Simulation summary

DFT (r2SCAN) predicts that rhombohedral Ag$_{3}$CuCl$_{8}$ (space group R-3m) has a cell volume V (hexagonal axes) of 766.5 Å³ and a number of atoms in the cell of 36.

hybrid DFT (HSE06) gives rhombohedral Cs$_{4}$B$_{6}$Sb$_{11}$ (space group R3) a volume of the conventional unit cell (hexagonal axes, 126 atoms) of 4560 Å³.

hybrid DFT (HSE06) predicts that YAuTe2 (space group R-3m) has a cell volume V (hexagonal axes) of 449.2 Å³ and a number of formula units Z of 3.

DFT (r2SCAN) gives orthorhombic K$_{2}$Zn$_{2}$ThSe$_{3}$S$_{2}$ (space group Cmcm) a unit cell volume of 1110 Å³, a number of formula units Z of 4 and a volume per atom of 27.75 Å³.

rigid-ion Morse (force field) predicts that orthorhombic ZrSiO$_{4}$ (space group Imm2) has a unit cell volume of 603.5 Å³, a number of formula units Z of 4 and a volume per atom of 25.15 Å³.

DFT (r2SCAN) gives orthorhombic Ti$_{3}$TaFe$_{2}$NiIrAs$_{4}$ (space group Pmm2) a unit-cell volume of 184.6 Å³ and a number of atoms in the cell of 12.

DFT (r2SCAN) gives LuSBr (space group Pmmn) a volume of the conventional unit cell of 176.9 Å³ and a number of formula units Z of 2.

vdW-DF2 gives tetragonal Mn$_{3}$Ta$_{2}$O$_{8}$ (space group I4$_{1}$/a) a cell volume V (Z = 8) of 1345 Å³.